First-principles data

Cr2IrRh5 (space group #38) / r²SCAN + SOC / MAE density: 2.54 MJ/m³ / MCA energy: 0.86 meV per magnetic atom
WNi4P16 (space group C2/c) / DFT-r2SCAN / shear modulus of elasticity: 90.4 GPa / E-modulus: 223 GPa / lateral contraction ratio ν: 0.23 / density: 4.99 g cm⁻³ / incompressibility K: 139 GPa / elastic anisotropy index Aᵁ: 0.08
Au2CuF8 (space group #2) / DFT-HSE06 / computed band gap: 3.58 eV
AlO4W (space group #65), biaxially strained by +1% in the (001) plane / r²SCAN-L / near-Fermi-level density of states (DOS, window half-width ≈ 0.2 eV): 0.179 states/eV per atom / energy relative to the unstrained structure: 2.810 meV/atom / mean in-plane normal stress in the tension-positive convention: 5.040 GPa
Mg2NiRh (space group P4/mmm) / DFT-r2SCAN / imaginary part of the interband dielectric function at 3 eV: 7.4 / imaginary part of the interband dielectric function at 5 eV: 4.5
AlMgSr (space group #12) / DFT-r2SCAN / real permittivity ε′ at 633 nm: -7.6 / imaginary relative permittivity (2nk) at 633 nm: 19
AlBa2HO9P2 (space group #11) / DFT-r2SCAN / volume: 12.3 Å3/atom
HfIr3(110)/La2Hf2O7(110) stack / r²SCAN+rVV10 / shortest distance across the interface: 2.01 Å / interface dipole potential step ΔV: 1.11 eV